DFT results

compound  symmetry  case  method  remark  result  experiment
SrO2  Immm  (100) surface, 18.9 Å film  HSE06  -  computed E_g 3.40 eV  -
Ba3Hf2O7  #139  at a temperature of 300 K  r2SCAN  -  lattice thermal conductivity along the a axis 5.1 W m-1 K-1; LTC along the b-axis 5.1 W m-1 K-1; lattice thermal conductivity along [001] 2.7 W m-1 K-1  -
SrAg2Al2  I4/mmm  (100) surface, 6.5 Å film  PBEsol  -  computed E_g 0.00 eV  -
(11-20) Ni3InBi surface  #187  8.5 Å thick layer  LDA  -  computed E_g 0.00 eV  -
β-beryllia  -  uniaxial [100] strain of -3%, laterally clamped  PBEsol  -  direction-averaged hole mass m_h (harmonic mean) 2.218 m_e; energy difference ΔE with respect to the unstrained lattice 7.265 meV per atom; uniaxial stress (tension positive) -10.01 GPa  -
Y3InO  #129  -  r2SCAN  -  first-neighbor distance r(Y–O) 2.24 Å; first-neighbor distance r(Y–In) 3.24 Å; distance between nearest yttrium atoms 3.24 Å  -
RbAg3Cd(CN)6  #149  -  r2SCAN  signs depend on the cell's orientation  electronic part of the linear electro-optic coefficient r22 0.07 pm/V; electronic part of the linear electro-optic coefficient r41 0.00 pm/V  -
topaz-OH (Al2SiO4(OH)2)  #62  -  r2SCAN+rVV10  -  lattice parameter a 8.943 Å; cell length b 8.502 Å; unit cell dimension c 4.656 Å  -
TiPtO4  #109  -  LDA  -  direction-averaged hole mass m_h (harmonic mean) 1.368 m_e  -
Hg3Cd3Sb2Br6  #164  -  r2SCAN+rVV10  -  ΔE_hull 47 meV per atom; E_coh 2.10 eV atom⁻¹; volumetric mass density 6.20 g/cm3; formation energy with SOC -0.626 eV atom⁻¹  -
CaMn6AlGe5  Cm  -  r2SCAN  -  volumetric mass density 6.13 g/cm3  -
TiCr2  Fd-3m  -  PBEsol  -  compression modulus 215 GPa  TiCr2 (C14, P63/mmc): bulk modulus 159 GPa